First-principles data

| crystal | space group | method | result |
|---|---|---|---|
| Cr4GeS8 | F-43m | DFT (r2SCAN) | cell volume V 960.4 Å³; number of atoms in the cell 52; volume per atom 18.47 Å³ |
| TiIn3 | I4/mmm | rMS-RPBEl | cell volume V (Z = 2) 169.5 Å³ |